Within isotropic Eliashberg theory in r2SCAN, tetragonal TiScN2 (I41/amd) (spin-orbit: if heavy) is found to have a r2SCAN superconducting transition temperature from isotropic Eliashberg theory including any spin-orbit correction of 4.9 K.
Within AM05, CuAl2-type Ta2Ni (I4/mcm) (+3% biaxial strain in the (001) plane) is found to have a lowest zone-center optical phonon frequency (negative if imaginary) of 68.82 cm^-1.
Ta4V3 (P6/mmm) was studied in DFT-r2SCAN, where its bulk elastic modulus equals 204 GPa.
Within DFT-r2SCAN, hexagonal delafossite copper scandium oxide is found to have an elastic compliance sum S11 + S12 at 0 K of 4.23 1/TPa, a S13 at 0 K of -1.13 1/TPa and a S33 at 0 K of 3.19 1/TPa.
rhombohedral RuFe2B3 (R32) was studied in DFT (LDA) (remark: doubtful: it includes the strain energy of another functional's geometry), where its formation energy from the elements equals -0.30 eV atom⁻¹.
rhombohedral ordered InSe0.5S0.5 (R3m) was studied in r2SCAN+rVV10, where its bulk elastic modulus equals 37 GPa.
LaYNi4Ga2 (P-6m2) (+3.6% biaxial strain in the (0001) plane, other dimensions held) was studied in DFT-r2SCAN, where its average nearest-neighbor distance ⟨dNN⟩ equals 2.566 Å, its d_min(La–first shell) equals 2.815 Å and its longest La–X distance (X = first-shell neighbor) equals 3.482 Å.
MgAl(HPO4)(PO4)·2H2O (P21) was studied in DFT-r2SCAN, where its Vzz(Mg) equals -0.99 ×10²¹ V/m², its Mg quadrupolar asymmetry parameter ηQ equals 0.83, its Mg quadrupolar coupling constant CQ (absolute value) equals 4.78 MHz, its highest Mg NQR frequency equals 1.30 MHz, its Vzz(Al) equals 0.83 ×10²¹ V/m² and its Al quadrupolar asymmetry parameter ηQ equals 0.86.